DFT results

antiperovskite MgNi3C | DFT-PBEsol | total spin moment: 0.00 μB per formula unit
LaMnAl11O19 (space group P63mc) | r2SCAN+U | total spin moment: 0.00 μB per formula unit
FeMnO3 (space group P21/m) | DFT (r2SCAN) (remark: another spin order may be lower) | total spin moment: 7.01 μB per formula unit
Mn3O (space group P6322) | DFT (r2SCAN) (remark: not the ground state) | total spin moment: 11.81 μB per formula unit
Sc2Nb2N5H (space group C2) | DFT (r2SCAN) | total spin moment: 0.00 μB per formula unit
NaLiMg2H6 (space group R3) | DFT-PBEsol | total spin moment: 0.00 μB per formula unit
LuZrCdTl5 (space group P4mm) | DFT (r2SCAN) (remark: the magnetic order is undecided) | total spin moment: 0.6 μB per formula unit
Ni6Hg2Cd2Zn3Al2 (space group I4/mmm) | DFT (r2SCAN) | total spin moment: 0.00 μB per formula unit